Simulation summary

r²SCAN predicts that orthorhombic HfZrGa (space group Fmmm) (at T = 600 K) (remark: metallic, and in good metals electrons carry most of the heat; the lattice part leaves out scattering by electrons, so may be too high) has an a-axis lattice thermal conductivity of 4.2 W/m-K, a b-direction phonon thermal conductivity kph of 3.5 W/m-K and a c-axis lattice thermal conductivity of 3.7 W/m-K.
r2SCAN with HSE06 band edges gives C on P's site in SrP3 (space group C2/m) (site 4i at 0.33 0 0.34, in the growth that favours it most) (remark: further charges may be stable) a formation energy at the VBM for charge state +1 of 2.46 eV and a formation energy at the VBM for charge state -1 of 2.48 eV.